Computed values

Calculations on SnVO4 (tin vanadium oxide) [#65] with spin-polarised G₀W₀@HSE06 (with r²SCAN+U's spin-orbit coupling added) yield a splitting between majority- and minority-spin CBMs (HSE06-based G0W0, SOC included) of 0.62 eV, a G0W0(HSE06) quasiparticle gap including SOC of 2.80 eV and a HSE06+G0W0+SOC energy of the lowest empty d level relative to the conduction band minimum of 0.00 eV.